First-principles data

We ran GFN1-xTB (tight binding) on SnSi5 (C2/m) and found that its Debye temperature (elastic) is 405.7 K.
We ran r2SCAN meta-GGA on BaMg4Zn2 (Cmmm) and found that its 44 component of the elastic stiffness tensor in Voigt notation is 32.4 GPa, its 55 component of the elastic stiffness tensor in Voigt notation is 22.2 GPa and its 66 component of the elastic stiffness tensor in Voigt notation is 33.1 GPa.
When Ta₂W₃Al₂ (No. 166) is calculated with SCAN, the formation energy is -0.02 eV atom⁻¹.
We ran HSE06 + spin-orbit coupling on indium monosulfide (No. 187) and found that its intrinsic carrier density at 900 K is 8.4e+14 cm^-3.
When La(001) deposited on BaF₂(111) is calculated with r2SCAN+rVV10 (remark: this method failed a lab check: a work of adhesion's change between two substrates), the separation work is 0.67 J/m2, the work of adhesion (limited to the metal's work of cohesion) is 0.67 J/m2 and the Young contact angle θY is 101 deg.
We ran r2SCAN+rVV10 on K₄PbSi₂Se₆ (No. 5) and found that its 3p orbital population per K atom (occupied states) is 6.0, its DOS-weighted average of E − E_VBM over occupied K 3p states is -13.42 eV, its 6s orbital population per Pb atom (occupied states) is 2.0, its DOS-weighted average of E − E_VBM over occupied Pb 6s states is -7.02 eV, its 6p orbital population per Pb atom (occupied states) is 1.6 and its 3p orbital population per Si atom (occupied states) is 2.4.
When the hexagonal TaGe₂(0001)/trigonal Mg₄Nb₂O₉(0001) interface is calculated with r2SCAN+rVV10 with HSE06 band edges (remark: this method failed a lab check: a barrier's change between two metals on one substrate), the n-type Schottky barrier is 1.16 eV and the p-type Schottky barrier is 4.08 eV.
When electron carriers in Cd₅ZnO₆ (No. 12) is calculated with r2SCAN + spin-orbit coupling (remark: The undoped crystal's own electrons and holes change the coefficient by 10 μV/K or more up to 10¹⁸ per cm³ at 300 K, up to 10¹⁹ at 600 K and up to 10¹⁹ at 900 K, and the second set's often at heavier doping and lower temperature too. Those values hang on the gap, and on giving electrons and holes the same relaxation time. r2SCAN usually makes a gap too narrow. HSE06 gives these bands a gap of 1.02 eV), the maximum PF/τ at 300 K is 1.6 ×10¹⁰ W/(m K² s), the maximum PF/τ at 600 K is 3.9 ×10¹⁰ W/(m K² s) and the maximum PF/τ at 900 K is 6.6 ×10¹⁰ W/(m K² s).
We ran r2SCAN meta-GGA on La₂MnN₄ (No. 62) and found that its nearest-neighbour bond length d(Mn–N) is 1.69 Å and its nearest-neighbour bond length d(La–N) is 2.46 Å.
When the MnRu₃ (202̄1) surface (No. 194) is calculated with r2SCAN meta-GGA, the surface energy σ is 2.67 J/m2.
When aluminum dissolved at low concentration in Sc₈C₄N (No. 166) is calculated with r2SCAN meta-GGA (remark: it replaces Sc; with a chemical potential of -0.36 eV for the replaced atom), the dissolution energy from the elemental solute is -0.30 eV.
We ran r2SCAN+rVV10 on Li₂PuSnBr₈ (No. 2) and found that its formation energy is -1.41 eV atom⁻¹.